Simulation summary

At the r2SCAN with HSE06 band edges level, the Zr vacancy (VZr) in cubic BaZrO₃ (at the allowed chemical potentials that minimize its formation energy) shows a formation energy with Fermi level in mid gap of 2.31 eV.